- Ni2SbTe (P-3m1): r2SCAN+rVV10 reflectance at 450 nm 47 %, reflectance at 550 nm 49 %, reflectance at 633 nm 60 %, reflectance at 650 nm 61 %